Computed values

α-MnSO4 by PBEsol => unit cell volume 288.4 Å³, number of atoms in the cell 24